Simulation summary

DFT (r2SCAN) run on ScNiGeH [P4/nmm] finished: total spin moment per formula unit = 0.58 μB
r²SCAN+rVV10 run on Y4ZnTe3 [Cmmm] finished: total spin moment per formula unit = 0.00 μB
DFT (r2SCAN) run on MgMn2Pt3 [P4/mmm] finished: total spin moment per formula unit = 0.00 μB
r²SCAN+rVV10 run on Ti4CrBi2 [I4/mcm] (remark: the magnetic order is undecided) finished: total spin moment per formula unit = 0.23 μB
DFT (r2SCAN) run on SrLaCu2O6 [R32] finished: total spin moment per formula unit = 0.00 μB
DFT (r2SCAN) run on Sr2LaScO5 [P-421m] finished: total spin moment per formula unit = 0.00 μB
r²SCAN+rVV10 run on Ga4Sn3O12 [P-1] finished: total spin moment per formula unit = 0.00 μB
LAK run on Rb5NaP2 [P-6m2] finished: total spin moment per formula unit = 0.00 μB
r²SCAN+rVV10 run on SrCaLaBiO6 [Pc] finished: total spin moment per formula unit = 0.00 μB
DFT (r2SCAN) run on CsRb2Ag3Bi2 [R3m] finished: total spin moment per formula unit = 0.00 μB
r²SCAN+rVV10 run on InGeTe3 [P-31m] finished: total spin moment per formula unit = 0.00 μB
WC run on AlB2-type chromium diboride [P6/mmm] (remark: other calculations of this phase find no net moment) finished: total spin moment per formula unit = 1.02 μB
r²SCAN+rVV10 run on KNi4Sc16Ge4Te16 [P-6m2] finished: total spin moment per formula unit = 0.00 μB
r²SCAN+rVV10 run on In2SnSe4 [Pnma] finished: total spin moment per formula unit = 0.00 μB
DFT (r2SCAN) run on KAu4Si [Cmcm] finished: total spin moment per formula unit = 0.00 μB
r²SCAN+rVV10 run on Ga2SbTe [P-3m1] finished: total spin moment per formula unit = 0.00 μB
hybrid DFT (HSE06) run on ordoñezite (zinc antimonate) finished: total spin moment per formula unit = 0.00 μB
rMS-RPBEl run on CoPt2Ni8 [C2/m] (remark: another spin order may be lower) finished: total spin moment per formula unit = 8.19 μB
r²SCAN+rVV10 run on LaPr2AlN4 [Ima2] (remark: 4f moments left out) finished: total spin moment per formula unit = 0.00 μB
DFT (r2SCAN) run on LiLu2CuSe4 [P21/c] finished: total spin moment per formula unit = 0.00 μB
DFT-LDA run on L10 FePd [P4/mmm] finished: total spin moment per formula unit = 3.11 μB
HSE06+D3(BJ) run on HfVS2Se2 [Pm] (remark: doubtful: the cells may be in different spin or electronic states, so their differences needn't come from the stated change; another spin order may be lower) finished: total spin moment per formula unit = 1.11 μB
r²SCAN+rVV10 run on CaCr2Se4 [Fd-3m] finished: total spin moment per formula unit = 6.00 μB
hybrid DFT (HSE06) run on Ba4BiInO8 [Cmmm] finished: total spin moment per formula unit = 0.00 μB
DFT (r2SCAN) run on Mn6Si3Ge [R3m] (remark: another spin order may be lower) finished: total spin moment per formula unit = 10.87 μB
DFT (r2SCAN) run on Ba2PtO [P63/mmc] finished: total spin moment per formula unit = 0.00 μB
r²SCAN+rVV10 run on NaClF2 [R-3m] finished: total spin moment per formula unit = 0.00 μB
TM run on Heusler FeCo2Ge [Fm-3m] finished: total spin moment per formula unit = 5.83 μB
r²SCAN+U run on Cr5F11 [Amm2] finished: total spin moment per formula unit = 0.00 μB
HSE06+D3 run on CeRu4P12 [Im-3] (remark: in its own antiferromagnetic order) finished: total spin moment per formula unit = 0.00 μB
DFT (r2SCAN) run on MgPdSb [P63mc] finished: total spin moment per formula unit = 0.00 μB
DFT (r2SCAN) run on CaY2Ga2 [P4/mbm] finished: total spin moment per formula unit = 0.87 μB